DFT (LDA) gives 1T-PtSe2 a unit cell volume of 57.89 Å³, a number of atoms in the cell of 3 and a volume per atom of 19.30 Å³.

DFT-r2SCAN predicts that triclinic KNa13LaTcSi4O20 (No. 1) has a cell volume of 535.6 Å³ and a number of formula units Z of 1.

r2SCAN+U predicts that cubic CuFe3O6 (No. 206) has a volume of the unit cell (Z = 8) of 820.8 Å³.

DFT-r2SCAN gives tetragonal Zr6RuRh (No. 139) a volume of the unit cell of 322.7 Å³ and a number of formula units Z of 2.

MACE-MPA-0 (machine-learned potential) predicts that monoclinic YNbO4 (No. 4) has a volume of the conventional unit cell of 150.4 Å³ and a number of formula units Z of 2.

DFT-PBEsol predicts that trigonal Ti6Ta2Mo (No. 147) has a unit cell volume of 149.6 Å³ and a number of atoms in the cell of 9.

DFT-PBEsol predicts that orthorhombic Hf2Ru2SiGe3 (No. 38) has a unit cell volume of 252.3 Å³ and a number of atoms in the cell of 16.

DFT-r2SCAN predicts that tetragonal SrMgSbF (No. 129) has a conventional cell volume of 188.4 Å³, a number of atoms in the cell of 8 and a volume per atom of 23.55 Å³.